Simulation summary

When PoSe2 (space group No. 164) is calculated with HSE06+D3, the formation energy is -0.11 eV per atom.

When Al(SeO4)F (space group No. 15) is calculated with DFT (r2SCAN), the conduction-band density-of-states effective mass is 0.58 m0, the electron effective density of states (Nc) at 300 K is 1.1e+19 per cm³, the energy of the next conduction band above the lowest one is 0.80 eV, the effective mass of a hole (m*h) is 3.1 m0, the mdh* is 3.2 m0 and the valence band effective density of states Nv at 300 K is 1.4e+20 per cm³.

We ran DFT (r2SCAN) on Pt2Au2IrO5 (space group No. 6) and found that its decomposition energy (negative if stable) is 50 meV per atom and its total DOS at the Fermi energy is 0.28 per eV per atom.

We ran DFT (r2SCAN) on ScNb3C4 (space group No. 65) and found that its formation energy is -0.73 eV per atom.

When CrZrO4 (space group I41md) is calculated with DFT (r2SCAN), the D_calc is 5.15 g/cc, the decomposition energy (negative if stable) is 153 meV per atom and the cohesive energy Ec is 6.23 eV per atom.

We ran DFT (r2SCAN) on IrSbTe (space group P213) (at 600 K) and found that its lattice thermal conductivity is 8.6 W/(m·K), its κL (isotopically pure) is 8.7 W/(m·K), its phonon thermal conductivity for a grain size of 100 nm is 5.6 W/(m·K), its lattice thermal diffusivity αL is 4.7 mm²/s, its CV/V is 1.83 MJ/(m³ K) and its heat-capacity-weighted anharmonic linewidth-to-frequency ratio in percent is 0.44.

When KAmSe2 (space group No. 166) is calculated with r²SCAN+rVV10, the magnitude of the Am spin magnetic moment with spin-orbit coupling is 5.79 Bohr magnetons and the net spin moment with SOC is 5.85 μB per formula unit.

We ran DFT (r2SCAN) on YCu2ScO4 (space group P-3m1) and found that its dω/dP of the highest-frequency phonon is 6.3 cm-1/GPa, its Grüneisen parameter of the highest-frequency mode is 1.12, its minimum mode Grüneisen parameter γ_min (ω ≥ 50 cm-1) is -0.5 and its B is 131 GPa.